FrPtH (Cmcm, No. 63) by HSE06 => lowest optical phonon at the zone centre (negative if imaginary) 22.62 cm⁻¹
Ca$_{5}$Ga$_{6}$O$_{14}$ (Cmc2$_{1}$, No. 36) by r2SCAN => volume 14 Å³/atom
In$_{5}$AlP$_{4}$Sb$_{2}$ (P3m1, No. 156), S$_{Sb}$ (site 1 of 2), 1 in 6 by PBEsol (remark: doubtful) => substitution energy -0.7 eV
Rb$_{2}$PaCl$_{6}$ (P-3m1, No. 164) by r²SCAN+rVV10 => magnetic moment 0.1 μB/atom